Computed values

r²SCAN run on NiSb2 [Pnnm], (010) surface, ending in Sb over Ni finished: Δz of surface Sb (positive away from the slab center) = -0.01 angstrom
r2SCAN+rVV10 run on TlGdTe2 [R-3m], (10-14) surface, ending in Te over TlGd finished: Δz of surface Te (positive away from the slab center) = 0.04 angstrom
r²SCAN run on SrCaCuP2O8 [P-1], (010) slab, terminated by O (out of SrO) over PO (out of CaPO2), O, CaO (out of CaPO2), O, Sr (out of SrO) and Cu finished: Δz of surface O (positive away from the slab center) = -0.18 angstrom
r²SCAN run on arsenopyrite (FeAsS), (010) slab, terminated by AsS over Fe finished: Δz of surface S (positive away from the slab center) = 0.03 angstrom, Δz of surface As (positive away from the slab center) = 0.03 angstrom
r²SCAN run on Sr2Pt2In [C2/c], (001) surface, ending in half a plane of In over Sr finished: Δz of surface In (positive away from the slab center) = -0.11 angstrom
r²SCAN run on ScNb2O6 [P21/c], (001) surface, ending in O over Nb finished: Δz of surface O (positive away from the slab center) = 0.10 angstrom
r2SCAN+rVV10 run on Y2(CO3)2(C2O4)·2H2O [Cmcm], (010) slab, terminated by a half-occupied layer of O over C finished: Δz of surface O (positive away from the slab center) = -0.41 angstrom
r²SCAN run on Sc5Te2 [Cmcm], (110) slab, terminated by Sc over Sc, Te, Sc and Sc finished: Δz of surface Sc (positive away from the slab center) = 0.26 angstrom
r²SCAN run on ordered Mg0.25Cd0.25Zn0.5S [I-42m], (001) slab, terminated by a half-occupied layer of Zn over 2 S finished: Δz of surface Zn (positive away from the slab center) = -1.06 angstrom
r²SCAN run on double perovskite TaInSr2O6, (010) slab, terminated by O over O and SrO finished: Δz of surface O (positive away from the slab center) = -0.28 angstrom
r2SCAN+rVV10 run on AlGeTe3 [P-31m], (10-11) slab, terminated by Te over Ge finished: Δz of surface Te (positive away from the slab center) = 0.08 angstrom
r²SCAN run on Ag3AsS4 [Pmn21], (010) slab, terminated by 2 S over 2 Ag finished: Δz of surface S (positive away from the slab center) = 0.11 angstrom
r²SCAN run on orthorhombic BaCO3 [Pnma], (100) slab, terminated by CO3 over 2 Ba finished: Δz of surface O (positive away from the slab center) = -0.21 angstrom, Δz of surface C (positive away from the slab center) = -0.20 angstrom
r²SCAN run on CoLaO3 [Pnma], (001) slab, terminated by 2 O over O finished: Δz of surface O (positive away from the slab center) = -0.26 angstrom
r²SCAN run on TiGe2O6 [C2/c], (11-1) surface, ending in O over Ge finished: Δz of surface O (positive away from the slab center) = -0.12 angstrom
r²SCAN run on InYSr2S5 [Cmc21], (100) slab, terminated by a half-occupied layer of InYSr2S5 over InYSr2S5 finished: Δz of surface Sr (positive away from the slab center) = -0.29 angstrom, Δz of surface In (positive away from the slab center) = -0.21 angstrom, Δz of surface Y (positive away from the slab center) = -0.38 angstrom